DFT results

- Ca₂Rh₅B₄ in Fmmm, No. 69: r²SCAN molar heat capacity at constant volume at 50 K 42 J/(mol K), molar heat capacity at constant volume at 100 K 114 J/(mol K), molar heat capacity at constant volume at 200 K 192 J/(mol K), molar heat capacity at constant volume at 298 K 228 J/(mol K), molar heat capacity at constant volume at 600 K 261 J/(mol K), molar heat capacity at constant volume at 1000 K 270 J/(mol K)
- Ti₂CSb in R3̄m, No. 166: PBEsol+DMFT γel 8.632 mJ/(mol K²)
- amorphous C79B12H9 at 2.801 g/cm³: r2SCAN+rVV10 (remark: a learned potential made the glass; the glass is under strong stress) phonon contribution to the entropy at room temperature 0.510 k_B per atom, zero-point energy 177 meV/atom
- LaCoIrO₆ in P312, No. 149: r2SCAN+U vibrational entropy S_vib at T = 50 K 16.2 J/(mol K), vibrational entropy S_vib at T = 100 K 48.6 J/(mol K), vibrational entropy S_vib at T = 200 K 115.2 J/(mol K), vibrational entropy S_vib at T = 298 K 175.5 J/(mol K), vibrational entropy S_vib at T = 600 K 308.7 J/(mol K), vibrational entropy S_vib at T = 1000 K 417.6 J/(mol K)
- La₂Ag₂In₃ in Cmcm, No. 63: r²SCAN formation energy relative to the convex hull 68 meV/atom, cohesive energy 3.45 eV atom⁻¹, electronic DOS g(EF) 0.87 per eV per atom, band-structure Sommerfeld coefficient γ_band 14.42 mJ/(mol K²), D_calc 7.47 g/cm^3
- ScSnH in P6̄m2, No. 187: r²SCAN formation energy relative to the convex hull 0.0 meV/atom, cohesive energy 3.82 eV atom⁻¹, electronic DOS g(EF) 0.22 per eV per atom, band-structure Sommerfeld coefficient γ_band 1.56 mJ/(mol K²), D_calc 5.60 g/cm^3, DFT+SOC formation energy -0.616 eV atom⁻¹
- La₄YSe₇ in Cm, No. 8: r2SCAN+rVV10 formation energy relative to the convex hull 24 meV/atom, cohesive energy 5.64 eV atom⁻¹, electronic DOS g(EF) 0.15 per eV per atom, band-structure Sommerfeld coefficient γ_band 4.3 mJ/(mol K²), D_calc 5.72 g/cm^3
- LaAl₃Si₂ in P6/mmm, No. 191: r²SCAN formation energy relative to the convex hull 122 meV/atom, cohesive energy 4.27 eV atom⁻¹, electronic DOS g(EF) 0.47 per eV per atom, band-structure Sommerfeld coefficient γ_band 6.72 mJ/(mol K²), D_calc 4.06 g/cm^3
- Bi₃Ga₅O₁₂ in Ia3̄d, No. 230: r²SCAN vibrational entropy S_vib at T = 50 K 44 J/(mol K), vibrational entropy S_vib at T = 100 K 130 J/(mol K), vibrational entropy S_vib at T = 200 K 302 J/(mol K), vibrational entropy S_vib at T = 298 K 448 J/(mol K), vibrational entropy S_vib at T = 600 K 754 J/(mol K), vibrational entropy S_vib at T = 1000 K 998 J/(mol K)
- Mo₃Se₂S₂ in P1, No. 1: r²SCAN formation energy relative to the convex hull 41 meV/atom, cohesive energy 4.68 eV atom⁻¹, electronic DOS g(EF) 0.46 per eV per atom, band-structure Sommerfeld coefficient γ_band 7.63 mJ/(mol K²), D_calc 5.94 g/cm^3
- Cu2Au2Sn in P4/mbm: r²SCAN formation energy relative to the convex hull 99 meV/atom, cohesive energy 3.56 eV atom⁻¹, electronic DOS g(EF) 0.29 per eV per atom, band-structure Sommerfeld coefficient γ_band 3.45 mJ/(mol K²), D_calc 12.69 g/cm^3, DFT+SOC formation energy 0.013 eV atom⁻¹
- Ti3Ru4Zn in R-3m: PBEsol+DMFT γel 12.792 mJ/(mol K²)
- Ba₃Sr₃As₄P₂ in P6̄2m, No. 189: PET-OMAD-S (machine-learned potential) lowest Γ-point phonon frequency excluding acoustic modes (imaginary reported as negative) 75.79 cm^-1, linear CTE α_avg (300 K) 13.61 ×10⁻⁶ K⁻¹, mean Gruneisen parameter ⟨γ⟩ (300 K) 1.258, Cp at room temperature 293.2 J/(mol K), entropy at 298.15 K 490.1 J/(mol K)
- Zr₃AlB₄ in Pmmm, No. 47: r²SCAN formation energy relative to the convex hull 73 meV/atom, cohesive energy 6.54 eV atom⁻¹, electronic DOS g(EF) 0.26 per eV per atom, band-structure Sommerfeld coefficient γ_band 4.88 mJ/(mol K²), D_calc 5.77 g/cm^3
- Sc₄YN₅ in I4/m, No. 87: r²SCAN entropy at 298.15 K 166.4 J/(mol K)
- Cs₄KMg₃F₁₂ in Im3̄m, No. 229: r²SCAN formation energy relative to the convex hull 71 meV/atom, cohesive energy 4.14 eV atom⁻¹, electronic DOS g(EF) 0.89 per eV per atom, band-structure Sommerfeld coefficient γ_band 42.0 mJ/(mol K²), D_calc 4.35 g/cm^3
- Co₃Si₄ in Pnma, No. 62: r²SCAN formation energy relative to the convex hull 76 meV/atom, cohesive energy 5.06 eV atom⁻¹, electronic DOS g(EF) 0.14 per eV per atom, band-structure Sommerfeld coefficient γ_band 2.38 mJ/(mol K²), D_calc 5.77 g/cm^3
- PtAu₆Zn in I4/mmm, No. 139: r²SCAN formation energy relative to the convex hull 66 meV/atom, cohesive energy 3.55 eV atom⁻¹, electronic DOS g(EF) 0.32 per eV per atom, band-structure Sommerfeld coefficient γ_band 6.00 mJ/(mol K²), D_calc 17.8 g/cm^3, DFT+SOC formation energy -0.091 eV atom⁻¹
- Sr₂MgZn₃Al₄ in P4̄m2, No. 115: r²SCAN formation energy relative to the convex hull 50 meV/atom, cohesive energy 2.65 eV atom⁻¹, electronic DOS g(EF) 0.42 per eV per atom, band-structure Sommerfeld coefficient γ_band 9.9 mJ/(mol K²), D_calc 3.87 g/cm^3
- Y₆Rh₅Ir in Cmmm, No. 65: r²SCAN formation energy relative to the convex hull 1 meV/atom, cohesive energy 5.80 eV atom⁻¹, electronic DOS g(EF) 0.38 per eV per atom, band-structure Sommerfeld coefficient γ_band 10.8 mJ/(mol K²), D_calc 8.61 g/cm^3, DFT+SOC formation energy -0.873 eV atom⁻¹
- Ag₃GeS₄ in Pmn2₁, No. 31: r²SCAN formation energy relative to the convex hull 33 meV/atom, cohesive energy 3.26 eV atom⁻¹, electronic DOS g(EF) 0.72 per eV per atom, band-structure Sommerfeld coefficient γ_band 13.52 mJ/(mol K²), D_calc 4.88 g/cm^3
- Sr₂Ca₃Sb₃ in P6₃/mcm, No. 193: r2SCAN+rVV10 formation energy relative to the convex hull 27 meV/atom, cohesive energy 3.54 eV atom⁻¹, electronic DOS g(EF) 0.12 per eV per atom, band-structure Sommerfeld coefficient γ_band 2.32 mJ/(mol K²), D_calc 4.12 g/cm^3, DFT+SOC formation energy -1.180 eV atom⁻¹
- CaMgAg₄In₂ in R3̄m, No. 166: r²SCAN formation energy relative to the convex hull 62 meV/atom, cohesive energy 2.73 eV atom⁻¹, electronic DOS g(EF) 0.34 per eV per atom, band-structure Sommerfeld coefficient γ_band 6.40 mJ/(mol K²), D_calc 7.44 g/cm^3
- Cs2Tl8Al10HfGe9O40 in P-4: r2SCAN, harmonic, at constant volume Cv (r2SCAN, harmonic, T = 298 K) 1274 J/(mol K)